1. Ca$_{2}$Cu(PO$_{4}$)$_{2}$ (space group C2/m): r2SCAN energy above hull 7 meV/atom, cohesive energy 5.54 eV/atom, density 3.33 g/cm³
2. 4H-SiC, defect pair of Sc incorporated on the Si sublattice and N incorporated on the C sublattice: HSE06 (remark: shallow levels aren't counted) only stable charge 0 e
3. Ca$_{5}$MgGa$_{4}$ (space group P4/mmm): r2SCAN reflectance (450 nm) 56 %, reflectance (550 nm) 59 %, reflectance (633 nm) 68 %, reflectance (650 nm) 70 %
4. HfNi$_{4}$As$_{4}$ (space group P2$_{1}$/m): r2SCAN+rVV10 volume 14.5 Å³/atom
5. Zr3Ag2Al7 (space group R-3m): r2SCAN resistivity times mean free path along worst axis 33.0 ×10⁻¹⁶ Ω m²
6. OsO$_{2}$F$_{3}$ (space group P2$_{1}$/c): r2SCAN+rVV10 formation energy -1.55 eV/atom
7. 2H-AgAlO$_{2}$: PBEsol on HSE06 bands with spin–orbit coupling electron mobility at 300 K (mean over directions) 99.55 cm²/(V s), electron mobility at 300 K (in the basal plane) 59.38 cm²/(V s), electron mobility at 300 K (along c) 179.9 cm²/(V s)
8. SnSi$_{5}$ (space group P-3m1): r2SCAN shear modulus 56 GPa, Young's modulus 137 GPa
9. RhGaSn3 (space group C2/m): r2SCAN plasma frequency 4.54 eV, rms Fermi velocity 7.08 ×10⁵ m/s, resistivity times mean free path 17.7 ×10⁻¹⁶ Ω m², lowest plasma frequency 4.13 eV, highest plasma frequency 5.12 eV, resistivity times mean free path along best axis 14.5 ×10⁻¹⁶ Ω m²
10. Heusler ZrNi2In (space group Fm-3m), (110) surface, 4.4 Å film: PBEsol density of states within about 0.2 eV of the Fermi level 1.101 states/eV per atom
11. K$_{2}$PdC$_{2}$ (space group P-3m1): r2SCAN net magnetic moment 0.00 μB/atom
12. La4Ni2InB6 (space group R-3m): r2SCAN bulk modulus 88 GPa
13. C10H8CdN2O2S2 (space group P21/c): r2SCAN+rVV10 electrons per atom (filled shells, C 2p) 2.7, band centre from the valence band top (filled shells, C 2p) -5.38 eV, electrons per atom (filled shells, O 2p) 4.6, band centre from the valence band top (filled shells, O 2p) -3.59 eV, electrons per atom (filled shells, S 3p) 4.4, band centre from the valence band top (filled shells, S 3p) -1.91 eV
14. Gd$_{2}$CoAl$_{4}$Ge$_{2}$ (space group I4/mmm): r2SCAN bulk modulus 97 GPa
15. ZrS$_{2}$ (space group Fd-3m): PBEsol formation energy -1.70 eV/atom; vs observed: ZrS2 (P-3m1): formation enthalpy = -138 kcal/mol (298 K)
16. BaGaF$_{5}$ (space group P2$_{1}$): r2SCAN elastic constant (C11) 110 GPa, elastic constant (C12) 43.5 GPa, elastic constant (C13) 48.5 GPa, elastic constant (C22) 52.9 GPa, elastic constant (C23) 33.5 GPa, elastic constant (C33) 89.2 GPa
17. CuAlSnS4 (space group Imma): r2SCAN shifted to the HSE06 gap calculated onset above band gap 0.10 eV, onset of direct absorption at 10 per μm 2.37 eV, direct absorption at 589 nm 4.1 per μm, efficiency of an ideal solar cell 0.5 μm thick by direct absorption 28.1 %
18. Ca$_{2}$NiRhSn$_{4}$ (space group Amm2): r2SCAN electrons per atom (filled shells, Sn 5p) 3.0, band centre from the Fermi level (filled shells, Sn 5p) -3.13 eV
19. zinc-blende SiGe, germanium divacancy, ordered arrangement of the alloy atoms: HSE06 (remark: v_Ge–v_Ge(-2) can rearrange into a lower defect; a lower state of v_Ge–v_Ge(-2) may be missing; shallow levels aren't counted) lowest stable charge -2 e
20. CuVMoI$_{6}$ (space group Fdd2): r2SCAN+U+rVV10 largest atomic moment 2.61 μB, magnetisation 0.00 T, lead of parallel spins over the best other order -61 meV per magnetic atom
21. Co$_{5}$Cu$_{2}$Ti$_{7}$ (space group P4/mmm): r2SCAN (remark: doubtful: it includes the strain energy of another functional's geometry) formation energy -0.22 eV/atom
22. Na$_{2}$YBiO$_{4}$ (space group P2/m), at 2.5 GPa: PBEsol lowest optical phonon at the zone centre (negative if imaginary) 77.11 cm⁻¹, mean electronic relative permittivity 4.550, long-wavelength refractive index (mean over directions) 2.133
23. HgCdTe$_{2}$ (space group P3$_{2}$21): HSE06+D3 volume 29.4 Å³/atom
24. ML WSe$_{2}$ on an Ag (111) electrode: r2SCAN+rVV10 with HSE06 band edges (remark: this method failed a lab check: a barrier's change between two contacts, against spectra) electron barrier 0.518 eV, hole barrier 1.232 eV